Calculated properties

Compound & Symmetry & Case & Functional & Result \\
\hline
Hf₄FeNi & #123 & - & AM05 & average volume per atom 17.0 Å³/atom \\
Cu₂Zn₀.₅Fe₀.₅GeSe₄ & #121 & randomly substituted solid solution & r2SCAN meta-GGA & formation enthalpy -0.38 eV per atom \\